First-principles data

Crystal & Space group & Functional & Remark & Result \\
\hline
HfTa2N & P4/nmm & DFT-r2SCAN & - & magnetic moment 0.00 μB/formula unit \\
tetragonal Fe2PdAg & I4/mmm, #139 & DFT-r2SCAN & - & total spin moment 6.53 μB/formula unit \\
orthorhombic ScOCl & Pmmn, #59 & DFT-r2SCAN & - & magnetic moment 0.00 μB per formula unit \\
rhombohedral Fe2O3 & R-3c, #167 & HSE03 & other calculations of this phase find no net moment & total magnetic moment per formula unit 2.0 μB \\
Zr3Ta2C5 & R-3m & DFT-r2SCAN & - & total magnetic moment per formula unit 0.00 μB \\
KNaBaSrIr6Ge6 & P4mm & DFT-r2SCAN & - & magnetic moment per formula unit 0.00 μB \\
cubic ScRh2In & Fm-3m, #225 & DFT-r2SCAN & - & net moment per formula unit 0.00 μB \\
tetragonal CoPt2Ni & I4/mmm, #139 & DFT-r2SCAN & - & magnetic moment 3.83 μB/formula unit \\